At the r²SCAN level, tetragonal Pr₄K₅Si₄O₁₆F (I4̄, tetragonal) (absolute temperature 300 K) shows an a-axis lattice thermal conductivity of a single 100 nm grain of 1.6 W/m·K, a lattice thermal conductivity along the b axis within a single 100 nm grain of 1.6 W/m·K and a c-axis lattice thermal conductivity of a single 100 nm grain of 2.0 W/m·K. According to r2SCAN+rVV10, orthorhombic Y₂TeSe₂ (Immm, orthorhombic) (absolute temperature 300 K) has an a-axis lattice thermal conductivity of a single 100 nm grain of 3.8 W/m·K, a lattice thermal conductivity along the b axis within a single 100 nm grain of 4.2 W/m·K and a c-axis lattice thermal conductivity of a single 100 nm grain of 1.8 W/m·K. According to r2SCAN+rVV10, MgMnSe2 (R3m) (at 300 K) has an a-axis lattice thermal conductivity of a single 100 nm grain of 6.4 W/m·K, a lattice thermal conductivity along the b axis within a single 100 nm grain of 6.4 W/m·K and a c-axis lattice thermal conductivity of a single 100 nm grain of 5.1 W/m·K. At the r²SCAN level, defect chalcopyrite CdGa2S4 (I-4) (at 600 K) shows an a-axis lattice thermal conductivity of a single 100 nm grain of 1.9 W/m·K, a lattice thermal conductivity along the b axis within a single 100 nm grain of 1.9 W/m·K and a c-axis lattice thermal conductivity of a single 100 nm grain of 2.0 W/m·K. According to r2SCAN+U, rhombohedral CrNiF₆ (R3̄, rhombohedral) (absolute temperature 300 K) has an a-axis lattice thermal conductivity of a single 100 nm grain of 5.1 W/m·K, a lattice thermal conductivity along the b axis within a single 100 nm grain of 5.1 W/m·K and a c-axis lattice thermal conductivity of a single 100 nm grain of 6.9 W/m·K. According to r²SCAN, hexagonal Ga₂BaO₄ (P6₃, hexagonal) (absolute temperature 300 K) has an a-axis lattice thermal conductivity of a single 100 nm grain of 0.95 W/m·K, a lattice thermal conductivity along the b axis within a single 100 nm grain of 0.95 W/m·K and a c-axis lattice thermal conductivity of a single 100 nm grain of 1.3 W/m·K. At the r2SCAN+rVV10 level, monoclinic CrPSe₄ (C2/m, monoclinic) (absolute temperature 600 K) shows an a-axis lattice thermal conductivity of a single 100 nm grain of 2.7 W/m·K, a lattice thermal conductivity along the b axis within a single 100 nm grain of 1.7 W/m·K and a c-axis lattice thermal conductivity of a single 100 nm grain of 0.40 W/m·K. According to r2SCAN+rVV10, Sr2CaS3 (Immm) (at 600 K) has an a-axis lattice thermal conductivity of a single 100 nm grain of 3.2 W/m·K, a lattice thermal conductivity along the b axis within a single 100 nm grain of 3.0 W/m·K and a c-axis lattice thermal conductivity of a single 100 nm grain of 2.3 W/m·K. At the r²SCAN level, beta-VO(PO4) (Pnma) (at 600 K) shows an a-axis lattice thermal conductivity of a single 100 nm grain of 1.6 W/m·K, a lattice thermal conductivity along the b axis within a single 100 nm grain of 4.3 W/m·K and a c-axis lattice thermal conductivity of a single 100 nm grain of 1.8 W/m·K. According to r2SCAN+U, monoclinic Au₂NiF₈ (P2₁/c, monoclinic) (absolute temperature 600 K) has an a-axis lattice thermal conductivity of a single 100 nm grain of 1.3 W/m·K, a lattice thermal conductivity along the b axis within a single 100 nm grain of 0.50 W/m·K and a c-axis lattice thermal conductivity of a single 100 nm grain of 1.1 W/m·K. According to r²SCAN, hexagonal Sm₃WO₉B (P6₃, hexagonal) (absolute temperature 300 K) has an a-axis lattice thermal conductivity of a single 100 nm grain of 2.1 W/m·K, a lattice thermal conductivity along the b axis within a single 100 nm grain of 2.1 W/m·K and a c-axis lattice thermal conductivity of a single 100 nm grain of 2.4 W/m·K. According to r2SCAN+U, double perovskite OsFeCa₂O₆ (absolute temperature 300 K) has an a-axis lattice thermal conductivity of a single 100 nm grain of 3.9 W/m·K, a lattice thermal conductivity along the b axis within a single 100 nm grain of 3.8 W/m·K and a c-axis lattice thermal conductivity of a single 100 nm grain of 4.1 W/m·K. According to r²SCAN, tetragonal ZnCa₃ON₂ (P4/mmm, tetragonal) (absolute temperature 300 K) has an a-axis lattice thermal conductivity of a single 100 nm grain of 6.0 W/m·K, a lattice thermal conductivity along the b axis within a single 100 nm grain of 6.0 W/m·K and a c-axis lattice thermal conductivity of a single 100 nm grain of 6.3 W/m·K. According to r²SCAN, monoclinic Sm₂OS₂ (P2₁/c, monoclinic) (absolute temperature 600 K) has an a-axis lattice thermal conductivity of a single 100 nm grain of 1.3 W/m·K, a lattice thermal conductivity along the b axis within a single 100 nm grain of 1.7 W/m·K and a c-axis lattice thermal conductivity of a single 100 nm grain of 1.5 W/m·K. According to r²SCAN, tetragonal SnCd₂SiP₄ (I4̄, tetragonal) (absolute temperature 600 K) has an a-axis lattice thermal conductivity of a single 100 nm grain of 2.3 W/m·K, a lattice thermal conductivity along the b axis within a single 100 nm grain of 2.3 W/m·K and a c-axis lattice thermal conductivity of a single 100 nm grain of 2.0 W/m·K. According to r2SCAN+rVV10, monoclinic CrPt₂Se₆ (C2/m, monoclinic) (absolute temperature 600 K) (remark: metallic, and in good metals electrons carry most of the heat; the lattice part leaves out scattering by electrons, so may be too high) has an a-axis lattice thermal conductivity of a single 100 nm grain of 0.62 W/m·K, a lattice thermal conductivity along the b axis within a single 100 nm grain of 6.8 W/m·K and a c-axis lattice thermal conductivity of a single 100 nm grain of 2.0 W/m·K.